Compound, Symmetry, Case, Method, Remark, Volume per atom [A^3/atom]
barium lanthanum copper arsenide (Ba3LaCuAs4), #14, -, r²SCAN, -, 31.6
MgFeGe2O6, #15, -, r2SCAN+U, -, 11.2
magnesium ruthenium gallium silicide (Mg2Ru5GaSi2), #127, -, r²SCAN, -, 14.5
calcium copper fluoride (CaCuF6), #2, -, r²SCAN, -, 12.6
ZrPt2SSe5, #156, uniaxially strained by +0.75% along [0001], GFN1-xTB (tight binding), doubtful: it relaxed to a cell whose proportions differ from the given one's by over 8%, 19.8
barium calcium copper oxide (BaCaCu2O4), #123, -, r2SCAN+U, -, 13.3
palladium aluminum germanide (PdAl6Ge2), #189, -, GGA-PBEsol, -, 16.7
Ba3Sr6Ca2, C2/m, -, r²SCAN, -, 56.8